{"compound": "YMg₂GeN", "space_group": "P4/mmm", "method": "r²SCAN", "plasma energy [eV]": 0.93, "rms electron group velocity at E_F [×10⁵ m/s]": 4.31, "product of resistivity and mean free path [×10⁻¹⁶ Ω m²]": 276, "minimum unscreened plasma frequency [eV]": 0.30, "maximum plasma energy ħω_p [eV]": 1.12, "electrical resistivity times electron mean free path (ρ·λ) for transport along the best axis [×10⁻¹⁶ Ω m²]": 196}
{"compound": "Ba₅Mg₄Ga₄", "space_group": "I4/m", "method": "r²SCAN", "plasma energy [eV]": 2.14, "rms electron group velocity at E_F [×10⁵ m/s]": 2.78, "product of resistivity and mean free path [×10⁻¹⁶ Ω m²]": 32.5, "minimum unscreened plasma frequency [eV]": 1.92, "maximum plasma energy ħω_p [eV]": 2.52, "electrical resistivity times electron mean free path (ρ·λ) for transport along the best axis [×10⁻¹⁶ Ω m²]": 24.1}
{"compound": "YSc₆Se₈", "space_group": "Fm3̄m", "method": "r²SCAN", "plasma energy [eV]": 4.11, "rms electron group velocity at E_F [×10⁵ m/s]": 5.55, "product of resistivity and mean free path [×10⁻¹⁶ Ω m²]": 17.1}
{"compound": "Hf₃Ti₂Zn₃", "space_group": "Immm", "method": "r²SCAN", "plasma energy [eV]": 2.69, "rms electron group velocity at E_F [×10⁵ m/s]": 3.11, "product of resistivity and mean free path [×10⁻¹⁶ Ω m²]": 22.3, "minimum unscreened plasma frequency [eV]": 1.41, "maximum plasma energy ħω_p [eV]": 3.15, "electrical resistivity times electron mean free path (ρ·λ) for transport along the best axis [×10⁻¹⁶ Ω m²]": 16.1}
{"compound": "Ca2Co5C4", "space_group": "Fmmm", "method": "r²SCAN", "plasma energy [eV]": 3.14, "rms electron group velocity at E_F [×10⁵ m/s]": 3.19, "product of resistivity and mean free path [×10⁻¹⁶ Ω m²]": 17.0, "minimum unscreened plasma frequency [eV]": 2.34, "maximum plasma energy ħω_p [eV]": 3.80, "electrical resistivity times electron mean free path (ρ·λ) for transport along the best axis [×10⁻¹⁶ Ω m²]": 11.4}
{"compound": "Ba₃Sc₂ZrO₉", "space_group": "P3̄m1", "method": "r²SCAN", "plasma energy [eV]": 1.75, "rms electron group velocity at E_F [×10⁵ m/s]": 1.88, "product of resistivity and mean free path [×10⁻¹⁶ Ω m²]": 32.3, "minimum unscreened plasma frequency [eV]": 1.36, "maximum plasma energy ħω_p [eV]": 1.91, "electrical resistivity times electron mean free path (ρ·λ) for transport along the best axis [×10⁻¹⁶ Ω m²]": 27.7}
{"compound": "Ba₂Pt₆InAl", "space_group": "R3̄m", "method": "r²SCAN", "plasma energy [eV]": 2.26, "rms electron group velocity at E_F [×10⁵ m/s]": 4.99, "product of resistivity and mean free path [×10⁻¹⁶ Ω m²]": 51.4, "minimum unscreened plasma frequency [eV]": 1.05, "maximum plasma energy ħω_p [eV]": 2.67, "electrical resistivity times electron mean free path (ρ·λ) for transport along the best axis [×10⁻¹⁶ Ω m²]": 38.2}
{"compound": "Hf3Ni4P4", "space_group": "Immm", "method": "r²SCAN", "plasma energy [eV]": 2.58, "rms electron group velocity at E_F [×10⁵ m/s]": 3.32, "product of resistivity and mean free path [×10⁻¹⁶ Ω m²]": 26.5, "minimum unscreened plasma frequency [eV]": 2.16, "maximum plasma energy ħω_p [eV]": 2.97, "electrical resistivity times electron mean free path (ρ·λ) for transport along the best axis [×10⁻¹⁶ Ω m²]": 20.2}
{"compound": "BaZrPt", "space_group": "P4/nmm", "method": "r²SCAN", "plasma energy [eV]": 3.59, "rms electron group velocity at E_F [×10⁵ m/s]": 3.98, "product of resistivity and mean free path [×10⁻¹⁶ Ω m²]": 15.8, "minimum unscreened plasma frequency [eV]": 2.86, "maximum plasma energy ħω_p [eV]": 3.91, "electrical resistivity times electron mean free path (ρ·λ) for transport along the best axis [×10⁻¹⁶ Ω m²]": 13.5}
{"compound": "Mg2InSb2", "space_group": "P-3m1", "method": "r2SCAN+rVV10", "plasma energy [eV]": 3.66, "rms electron group velocity at E_F [×10⁵ m/s]": 6.62, "product of resistivity and mean free path [×10⁻¹⁶ Ω m²]": 26.7, "minimum unscreened plasma frequency [eV]": 3.35, "maximum plasma energy ħω_p [eV]": 3.81, "electrical resistivity times electron mean free path (ρ·λ) for transport along the best axis [×10⁻¹⁶ Ω m²]": 25.5}
{"compound": "Sc₃NiRh₂Sn₃", "space_group": "P6̄2m", "method": "r²SCAN", "plasma energy [eV]": 3.15, "rms electron group velocity at E_F [×10⁵ m/s]": 4.97, "product of resistivity and mean free path [×10⁻¹⁶ Ω m²]": 26.3, "minimum unscreened plasma frequency [eV]": 2.08, "maximum plasma energy ħω_p [eV]": 4.59, "electrical resistivity times electron mean free path (ρ·λ) for transport along the best axis [×10⁻¹⁶ Ω m²]": 14.2}
{"compound": "BaNiSn₃", "space_group": "Pmn2₁", "method": "r²SCAN", "plasma energy [eV]": 1.78, "rms electron group velocity at E_F [×10⁵ m/s]": 3.59, "product of resistivity and mean free path [×10⁻¹⁶ Ω m²]": 61.6, "minimum unscreened plasma frequency [eV]": 1.46, "maximum plasma energy ħω_p [eV]": 1.93, "electrical resistivity times electron mean free path (ρ·λ) for transport along the best axis [×10⁻¹⁶ Ω m²]": 51.4}